Computed values

Within r2SCAN+rVV10, the cesium neptunium bromide Cs2NpBr6 (space group Fm-3m, no. 225) is found to have a ΔE_hull of 0.0 meV atom⁻¹, a cohesive energy of 3.65 eV atom⁻¹ and a volumetric mass density of 4.94 g/cm^3.
Within r2SCAN+rVV10, C10H5ClF2N2OS (space group P-1) is found to have a ΔE_hull of 291 meV atom⁻¹, a cohesive energy of 5.15 eV atom⁻¹ and a volumetric mass density of 1.81 g/cm^3.
Cs3ClF6 (space group Immm) was studied in r2SCAN meta-GGA, where its ΔE_hull equals 16 meV atom⁻¹, its cohesive energy equals 2.92 eV atom⁻¹ and its volumetric mass density equals 4.01 g/cm^3.
Within r2SCAN+rVV10, the francium sodium thallium chloride Fr2NaTlCl6 (space group Fm-3m, no. 225) is found to have a ΔE_hull of 0.0 meV atom⁻¹, a volumetric mass density of 4.89 g/cm^3 and a SOC-corrected formation energy of -1.800 eV atom⁻¹.
TlCmW2O8 (space group C2/c, no. 15) was studied in r2SCAN meta-GGA, where its ΔE_hull equals 0.0 meV atom⁻¹, its cohesive energy equals 6.24 eV atom⁻¹, its volumetric mass density equals 9.45 g/cm^3, its total moment μ_tot equals 0.00 μB per formula unit and its SOC-corrected formation energy equals -2.498 eV atom⁻¹.
AgFeO8Se2 (space group C2/m, no. 12) was studied in r2SCAN+U, where its ΔE_hull equals 0.0 meV atom⁻¹ and its volumetric mass density equals 4.53 g/cm^3.
argyrodite-type Ag7AsS6 was studied in r2SCAN meta-GGA, where its ΔE_hull equals 0.0 meV atom⁻¹, its cohesive energy equals 3.06 eV atom⁻¹ and its volumetric mass density equals 5.85 g/cm^3. In experiments on it, the density is 5.96 g/cm³ (billingsleyite).
Within r2SCAN meta-GGA, Al2Ga2O9Sb2 (space group Pbam, no. 55) is found to have a ΔE_hull of 0.0 meV atom⁻¹, a cohesive energy of 5.18 eV atom⁻¹, a volumetric mass density of 5.30 g/cm^3 and a SOC-corrected formation energy of -2.276 eV atom⁻¹.
the potassium iron molybdenum oxide KFeMo2O8 (space group C2/c, no. 15) was studied in r2SCAN+U, where its ΔE_hull equals 0.0 meV atom⁻¹ and its volumetric mass density equals 3.47 g/cm^3. Measurements on KFeMo2O8 (P-3c1) find a density of 3.36 g/cm³ (directly measured density).
the lead ytterbium oxide Pb3Yb4O12 (space group P-1, no. 2) was studied in r2SCAN meta-GGA, where its ΔE_hull equals 0.0 meV atom⁻¹, its cohesive energy equals 4.99 eV atom⁻¹, its volumetric mass density equals 9.74 g/cm^3 and its SOC-corrected formation energy equals -2.305 eV atom⁻¹.
C14H16CdN10O8 (space group P-1, no. 2) was studied in r2SCAN+rVV10, where its ΔE_hull equals 206 meV atom⁻¹, its cohesive energy equals 4.81 eV atom⁻¹ and its volumetric mass density equals 2.01 g/cm^3.
the yttrium scandium platinum antimonide YScPt2Sb2 (space group Pm, no. 6) was studied in r2SCAN meta-GGA, where its ΔE_hull equals 10 meV atom⁻¹, its cohesive energy equals 5.42 eV atom⁻¹, its volumetric mass density equals 9.40 g/cm^3 and its SOC-corrected formation energy equals -1.303 eV atom⁻¹.
Within r2SCAN+rVV10, C23H16 (space group P-1, no. 2) is found to have a ΔE_hull of 149 meV atom⁻¹, a cohesive energy of 5.49 eV atom⁻¹ and a volumetric mass density of 1.34 g/cm^3.
the cesium copper indium bromide CsCuInBr6 (space group P1, no. 1) was studied in r2SCAN+rVV10, where its ΔE_hull equals 57 meV atom⁻¹, its cohesive energy equals 2.86 eV atom⁻¹ and its volumetric mass density equals 4.62 g/cm^3.
C19H11NO3 (space group P-1, no. 2) was studied in r2SCAN+rVV10, where its ΔE_hull equals 221 meV atom⁻¹, its cohesive energy equals 5.58 eV atom⁻¹ and its volumetric mass density equals 1.55 g/cm^3.
C14H8Cl2N2O4 (space group P-1) was studied in r2SCAN+rVV10, where its ΔE_hull equals 333 meV atom⁻¹, its cohesive energy equals 5.23 eV atom⁻¹ and its volumetric mass density equals 1.78 g/cm^3.
Within r2SCAN meta-GGA, sodium superoxide (NaO2) (space group Pbca, no. 61) is found to have a ΔE_hull of 0.0 meV atom⁻¹, a cohesive energy of 3.11 eV atom⁻¹ and a volumetric mass density of 2.39 g/cm^3. In experiments on NaO2 (cubic, Fm-3m), the density is 2.2 g/cm³ (298 K).
Within r2SCAN meta-GGA, EuLuN7Si4 (space group P6_3mc, no. 186) is found to have a ΔE_hull of 0.0 meV atom⁻¹, a cohesive energy of 6.00 eV atom⁻¹ and a volumetric mass density of 5.95 g/cm^3.
the calcium cerium thorium arsenide Ca3CeTh2As6 (space group C2/m, no. 12) was studied in r2SCAN+rVV10, where its ΔE_hull equals 1 meV atom⁻¹, its cohesive energy equals 5.07 eV atom⁻¹, its volumetric mass density equals 6.03 g/cm^3 and its SOC-corrected formation energy equals -1.571 eV atom⁻¹.
C3H9IN6O (space group P-1, no. 2) was studied in r2SCAN+rVV10, where its ΔE_hull equals 26 meV atom⁻¹, its cohesive energy equals 4.25 eV atom⁻¹, its volumetric mass density equals 2.17 g/cm^3 and its SOC-corrected formation energy equals -0.386 eV atom⁻¹.
Within r2SCAN+rVV10, C15H13MnN2O4 (space group P-1) is found to have a ΔE_hull of 277 meV atom⁻¹, a cohesive energy of 5.08 eV atom⁻¹ and a volumetric mass density of 1.64 g/cm^3.
Within r2SCAN meta-GGA, BCaO4Pr (space group Pnma, no. 62) (remark: 4f levels left out) is found to have a ΔE_hull of 21 meV atom⁻¹ and a volumetric mass density of 4.28 g/cm^3.
Within r2SCAN+rVV10, the silver lead chloride Ag2PbCl4 (space group C2/m, no. 12) is found to have a ΔE_hull of 62 meV atom⁻¹, a cohesive energy of 3.05 eV atom⁻¹, a volumetric mass density of 5.03 g/cm^3 and a SOC-corrected formation energy of -0.903 eV atom⁻¹.
Within r2SCAN+rVV10, thallium gallium diselenide (TlGaSe2) (space group I4/mcm, no. 140) is found to have a ΔE_hull of 0.0 meV atom⁻¹, a cohesive energy of 3.37 eV atom⁻¹, a volumetric mass density of 6.94 g/cm^3 and a SOC-corrected formation energy of -0.637 eV atom⁻¹. When TlGaSe2 (I4/mcm) is measured, the density is 6.72 g/cm³ (TlSe type, high-pressure form II, directly measured density).